InAlP2 (I-42d), P on In's site by r²SCAN with HSE06 band edges → ZPL position for hole capture by a center of charge 0 1.29 eV, lattice reorganization energy λ (h⁺ capture, initial q = 0) 0.21 eV, average phonon energy ⟨ħω⟩ for hole trapping at a defect of charge 0 37 meV, Huang–Rhys factor S (lower bound, hole capture, q = 0) 5.7, classical barrier ΔE_b for non-radiative hole capture in the 0 charge state 1.36 eV, peak photon energy emitted if hole capture by the 0 charge state is radiative 1.07 eV
LiMgPdF6 (P42nm) by r2SCAN → calculated smallest direct gap 0.69 eV
Sc4AuGeC2 (No. 187) by r2SCAN → minimum Sc–C interatomic distance 2.27 angstrom, minimum Sc–Au interatomic distance 2.92 angstrom, minimum Sc–Ge interatomic distance 2.94 angstrom
VAu3 (No. 123) by r2SCAN → DOS(E_F) (with SOC) 0.39 per eV per atom
LiV3O6 (No. 146) by r2SCAN → atomic volume 9.6 Å³ per atom
WPt5Cu2 (No. 139) by r2SCAN → elastic tensor component C11 348 GPa, elastic tensor component C12 191 GPa, elastic tensor component C13 209 GPa, elastic tensor component C33 286 GPa, elastic tensor component C44 104 GPa, elastic tensor component C66 130 GPa
Y3AgAl3Ge2 (No. 189) by PET-MAD-S 1.6 (machine-learned potential) → lowest Γ-point phonon frequency excluding acoustic modes (imaginary reported as negative) 89.82 cm⁻¹
LaFe2B6 (No. 71) by r2SCAN (remark: metallic, and in good metals electrons carry most of the heat) → B/G ratio 1.12, v_l 8.29 km/s, speed of sound (transverse waves) 5.29 km/s, average sound velocity 5.82 km/s, Θ_D 820 K, minimum lattice thermal conductivity 2.4 W/m-K